Task: estimate the r²SCAN+rVV10 result for TcTl₂RbBr₈ in P2/m, monoclinic.
Answer: E_hull 103 meV atom⁻¹, atomization energy per atom 2.88 eV/atom, crystal density 5.18 g/cm^3 and formation energy per atom including spin-orbit coupling -0.849 eV/atom

Q: What does r²SCAN + SOC give for C20H11NO2 in C2/c?
A: The spin splitting of the valence band is 0.00 meV, the linear-in-k valence-band spin-splitting parameter is 0.00 eV Å, the SOC-induced conduction-band spin splitting is 0.00 meV and the linear spin-splitting coefficient of the conduction band is 0.00 eV Å.

Task: estimate the r²SCAN result for PtPdGe₂ in P2₁/m, monoclinic.
Answer: Bader partial charge averaged over Pd sites -0.30 e, Bader partial charge averaged over Pt sites -0.71 e and Bader partial charge averaged over Ge sites 0.50 e

Q: What does CHGNet 0.3.0 (machine-learned potential) give for CdAgNaSeS in P3m1, trigonal (+3% uniaxial deformation along [11̄00])?
A: The strain energy is 0.418 meV atom⁻¹ and the σ_uniaxial (tensile > 0) is 0.277 GPa.

Task: estimate the r²SCAN shifted to the HSE06 gap result for ZnCa₂AsP in Cmc2₁, orthorhombic.
Answer: calculated energy difference ΔE (absorption onset minus band gap) 0.37 eV, photon energy at which the direct absorption coefficient reaches 10 μm⁻¹ 2.66 eV, α_direct at λ = 589 nm 3.1 per μm and limiting efficiency of a 0.5-micrometre-thick solar cell based on the direct absorption spectrum 19.4 %

Task: estimate the r²SCAN+rVV10 result for SnCaS₂F in P4/nmm, tetragonal.
Answer: free-carrier plasma frequency 4.17 eV, rms band velocity at the Fermi level 10.2 ×10⁵ m/s, bulk resistivity × electron mean free path 29.0 ×10⁻¹⁶ Ω m², lowest plasma frequency ω_p 0.12 eV, Drude plasma energy (maximum over directions) 5.11 eV and resistivity × MFP along the best axis 19.3 ×10⁻¹⁶ Ω m²

Q: What does r²SCAN+rVV10 give for C18H14CuN8O8S2 in P-1?
A: The E_hull is 223 meV atom⁻¹, the atomization energy per atom is 5.07 eV/atom and the crystal density is 1.92 g/cm^3.

Q: What does HSE give for NbPdSi in P63/mmc?
A: The lowest optical-branch frequency at the BZ center (negative for an imaginary mode) is -93.86 cm^-1.

Q: What does r²SCAN give for Cr₅Ta₃ in P4/mmm, tetragonal?
A: The ΔE_f is 0.16 eV/atom.

Task: estimate the r²SCAN result for VBiSr₂O₆ in Cmc2₁, orthorhombic.
Answer: ΔE_f -2.68 eV/atom

Q: What does PBEsol+DMFT give for Ga₂Co₂Ge in P3̄m1, trigonal?
A: The max. long-lived d moment (PM state) is 0.148 Bohr magnetons, the maximum equal-time d-shell moment is 1.363 Bohr magnetons and the quasiparticle mass renormalization is 1.342.

Task: estimate the r²SCAN+U and HSE06 result for Rb2NaCoF6 in Immm.
Answer: highest LO frequency of the IR-active modes 549 cm^-1